First-principles data

r²SCAN run on TiNbPd14 (P4/mmm) finished: electric field gradient (EFG) V_zz at titanium nuclei = -1.43 ×10²¹ V/m², EFG asymmetry parameter η at the Ti site = 0.00, Ti NQCC (absolute value) = 8.57 MHz, position of the highest-frequency peak in the titanium NQR spectrum = 1.84 MHz, electric field gradient (EFG) V_zz at niobium nuclei = -1.90 ×10²¹ V/m², EFG asymmetry parameter η at the Nb site = 0.00